Within r2SCAN with HSE06 band edges, antisite germanium on the aluminum sublattice in TlAlGeS3 (P2_1/m, monoclinic) (remark: further charges may be stable) is found to have a zero phonon line (electron capture at charge +1) of 0.90 eV, a relaxation energy (electron capture at charge +1) of 0.40 eV, a mean phonon energy (electron capture at charge +1) of 31 meV, a lower bound on the Huang Rhys factor (electron capture at charge +1) of 13.0, a classical barrier to nonradiative capture (electron capture at charge +1) of 0.16 eV and an emission peak if radiative (electron capture at charge +1) of 0.50 eV.